First-principles data

MgHfCoGa (F-43m) / GGA-PBEsol / unit-cell volume (Z = 4) 247.8 Å³
BaGa2Te4 (Cccm) / r2SCAN+SOC / unit-cell volume 1011 Å³ / number of atoms in the cell 28
Tl4SiC4 (P63mc) / SevenNet-l3i5 (machine-learned potential) / unit-cell volume 313.0 Å³ / number of formula units Z 2
Sc4SiSe2S (P2/m) / r²SCAN / unit-cell volume 158.6 Å³ / number of atoms in the cell 8
Ga2HfSe4 (R3m) / r2SCAN+rVV10 / unit-cell volume (hexagonal axes) 520.4 Å³ / number of formula units Z 3 / volume per atom 24.78 Å³
Sn2PtS6 (R-3) / PET-OMat-S+D3(BJ) (machine-learned potential) (remark: doubtful: it relaxed to a cell whose proportions differ from the given one's by over 8%) / unit-cell volume (hexagonal axes) 564.9 Å³ / number of atoms in the cell 27
C4H4BaO6 (P21/c) / r2SCAN+rVV10 / unit-cell volume (60 atoms) 595.2 Å³
FeNiB2 (Pmc21) / MACE-MPA-0 (machine-learned potential) / unit-cell volume (8 atoms) 62.92 Å³ / volume per atom 7.865 Å³
BeAl10O16 (R3m) / r²SCAN / unit-cell volume (hexagonal axes, 81 atoms) 724.1 Å³
NaFe2I2Br6 (P-1) / r2SCAN+U+rVV10 / unit-cell volume (Z = 1) 399.7 Å³
Ca2AlCrF10 (P-1) / SevenNet-0+D3(BJ) (machine-learned potential) / unit-cell volume (14 atoms) 194.4 Å³ / volume per atom 13.89 Å³
ZrNb3C4 (Pmmm) / AM05 / unit-cell volume (8 atoms) 90.65 Å³
AgSc2O2(PO4) (C2/c) / r2SCAN+rVV10 / unit-cell volume 476.0 Å³ / number of atoms in the cell 40
B1 PbTe / GFN1-xTB (tight binding) / unit-cell volume 241.6 Å³ / number of formula units Z 4 / volume per atom 30.21 Å³
NiTaC2 (Pnma) / GGA-PBE / unit-cell volume 154.6 Å³ / number of formula units Z 4 / volume per atom 9.660 Å³
YCu2C2 (I4/mmm) / r²SCAN / unit-cell volume (10 atoms) 142.2 Å³
CrTi5MoN7 (R3m) / PET-OMat-S (machine-learned potential) / unit-cell volume (hexagonal axes, 42 atoms) 401.4 Å³ / volume per atom 9.557 Å³
Cu2ZrCl6 (R-3) / r²SCAN / unit-cell volume (hexagonal axes) 638.8 Å³ / number of atoms in the cell 27
1T-NbS2 / rev-vdW-DF2 / unit-cell volume (3 atoms) 56.91 Å³
CsPd5BiS2 (P4/mmm) / r2SCAN+rVV10 / unit-cell volume 182.2 Å³ / number of formula units Z 1
ScRhTe (F-43m) / GGA-PBEsol / unit-cell volume (Z = 4) 243.0 Å³ / volume per atom 20.25 Å³
YScAs (P4/nmm) / GGA-PBEsol / unit-cell volume 129.0 Å³ / number of formula units Z 2
LuScTa2O8 (C2) / GGA-PBE / unit-cell volume (24 atoms) 281.5 Å³
Li2MoO4 (Fd-3m) / GGA-PBE / unit-cell volume 622.8 Å³ / number of formula units Z 8